## Ru₂Ni₃Al₅ (Cmmm)
MACE-MPA-0 (machine-learned potential) results
volume of the unit cell: 253.7 Å³
number of atoms in the cell: 20